1. TlAgScBr<sub>6</sub> (space group C2): r2SCAN+rVV10 shifted to the HSE06 gap refractive index at 589 nm (at 36° from a) 1.86, refractive index at 589 nm (along b) 2.15, refractive index at 589 nm (at 32° from c) 1.95
2. Cu<sub>2</sub>ZnIn<sub>2</sub>S<sub>5</sub> (space group Cm): r²SCAN elastic constant (C44) 37.4 GPa, elastic constant (C55) 35.9 GPa, elastic constant (C66) 17.8 GPa, elastic constant (C15) -3.3 GPa, elastic constant (C25) -6.4 GPa, elastic constant (C35) 11.3 GPa
3. amorphous Ge32As7Se61: r2SCAN with HSE06's shift (remark: a learned potential made the glass; this method failed a lab check: Tauc gap, between like materials) calculated Tauc gap 1.526 eV
4. ScWC(311) (space group F-43m): r²SCAN surface energy 2.1 J/m2